PbCdAs2 (space group I-42d) was studied in SCAN+rVV10, where its volume of the unit cell equals 468.7 Å³, its number of formula units Z equals 4 and its volume per atom equals 29.29 Å³.
Within WC, Zn2AuZr (space group Fm-3m) is found to have a volume of the conventional unit cell of 259.0 Å³ and a number of formula units Z of 4.
Within r²SCAN, Ir2YB2C (space group I4/mmm) is found to have a cell volume V of 150.0 Å³, a number of formula units Z of 2 and a volume per atom of 12.50 Å³.
ZnNiCoTi (space group F222) was studied in r²SCAN, where its volume of the unit cell (Z = 4) equals 192.7 Å³.
NbAg2LiSe4 (space group P-42m) was studied in MS-B86bl, where its unit-cell volume (8 atoms) equals 245.0 Å³ and its volume per atom equals 30.63 Å³.
Within LDA, ScSeF (space group C2/m) is found to have a volume of the unit cell of 204.3 Å³, a number of formula units Z of 4 and a volume per atom of 17.02 Å³.
ordered Al0.75Ga0.25Te0.25Se0.5S0.25 (space group Pm) was studied in rVV10, where its unit cell volume equals 212.7 Å³ and its number of atoms in the cell equals 8.
Within r²SCAN, GaAl2InAs2P2 (space group Cm) is found to have a cell volume V of 365.7 Å³ and a number of formula units Z of 2.
Within OFR2, PdTiGe (space group P-6m2) is found to have a unit cell volume (Z = 1) of 45.43 Å³.
Ir2Ba3O9 (space group R-3m) was studied in r²SCAN, where its volume of the unit cell (hexagonal axes, 42 atoms) equals 587.2 Å³.
IrPd3Ca6Sr4 (space group P1) was studied in PBEsol, where its volume of the conventional unit cell (Z = 1) equals 424.1 Å³.
Mg2CaAs2 (space group P-3m1) was studied in PBEsol, where its volume of the unit cell (5 atoms) equals 114.7 Å³.